## FeHfSb (P63mc)
TM results
cell volume V (6 atoms): 104.3 Å³

## SnGe8C3 (Pmm2)
PET-MAD-S 1.6 (machine-learned potential) results
conventional cell volume (12 atoms): 217.3 Å³
volume per atom: 18.11 Å³

## TlRbSe (P-43m)
r2SCAN+rVV10 results
unit cell volume (Z = 4): 413.0 Å³

## InSb (C2/m)
r2SCAN+rVV10 results
volume of the conventional unit cell: 566.4 Å³
number of formula units Z: 8

## ReTeMo2O12 (I4mm)
PET-OMAD-S (machine-learned potential) results
unit cell volume (Z = 2): 465.2 Å³

## BaSi2 (P6/mmm)
SevenNet-0 (machine-learned potential) results
volume of the conventional unit cell: 76.98 Å³
number of atoms in the cell: 3
volume per atom: 25.66 Å³

## MoCu2Br6 (R-3)
HSE06+D3(BJ) results
volume of the conventional unit cell (hexagonal axes, Z = 3): 661.3 Å³

## Li5Ho6CuO12 (P21/m)
DFT (r2SCAN) results
volume of the conventional unit cell (48 atoms): 590.9 Å³

## Ni2SrGe2 (I4/mmm)
DFT (r2SCAN) results
unit cell volume (10 atoms): 178.4 Å³

## CdHgSe2 (P3m1)
Stillinger-Weber (force field) results
conventional cell volume (4 atoms): 111.7 Å³

## InAsO4 (I41/amd)
DFT (r2SCAN) results
volume of the unit cell: 289.8 Å³
number of atoms in the cell: 24
volume per atom: 12.08 Å³

## PtPdNi2SiGe3 (Pm)
MACE-MPA-0 (machine-learned potential) results
volume of the conventional unit cell (8 atoms): 118.0 Å³

## A-type Gd2O3
SevenNet-0 (machine-learned potential) results
unit cell volume (5 atoms): 72.32 Å³

## Hf6N5 (C2/m)
DFT (r2SCAN) results
unit cell volume (22 atoms): 277.4 Å³

## Be2F3I (Cm)
HSE06+D3 results
volume of the conventional unit cell (Z = 2): 241.8 Å³

## SnCdS2 (P4/mmm)
DFT (PBE) results
conventional cell volume (Z = 1): 92.47 Å³

## Ti3Ta (I4/mmm)
TM results
unit cell volume (Z = 2): 139.1 Å³

## GeF4 (I4/mmm)
PBE+D3(BJ) results
remark: doubtful
volume of the conventional unit cell: 132.7 Å³
number of atoms in the cell: 10

## VNi3O5 (P21/m)
r2SCAN+U results
volume of the unit cell (72 atoms): 716.4 Å³

## SiTeI2 (C2/m)
rev-vdW-DF2 results
remark: doubtful
unit cell volume: 539.1 Å³
number of atoms in the cell: 16

## ReCuO4 (I41cd)
DFT (r2SCAN) results
cell volume: 1428 Å³
number of atoms in the cell: 96

## Nb2Ti2LaLi3O12 (Pn-3)
hybrid DFT (HSE06) results
unit cell volume (Z = 2): 428.0 Å³
volume per atom: 10.70 Å³

## WBe3N4 (P63mc)
r2SCAN+rVV10 results
unit cell volume: 141.9 Å³
number of formula units Z: 2
volume per atom: 8.870 Å³

## CuAgAu2 (P4/mmm)
hybrid DFT (HSE06) results
cell volume V (Z = 1): 64.74 Å³